First-principles data

Calculations on the Hf₅Si₃(101̄0) (P6₃/mcm)/Pb₂OClF(010) (Cmme) interface with r2SCAN+rVV10 (remark: this method failed a lab check: work of separation) yield a work of separation W_sep of 1.27 J/m2.

With r2SCAN+rVV10 with HSE06 band edges, we obtain for I4/mcm W5Si3(100) on R-3m MgCN2(01-12) (remark: this method failed a lab check: a barrier's change between two metals on one substrate) an n-type Schottky barrier of 1.72 eV and a p-type Schottky barrier of 3.30 eV.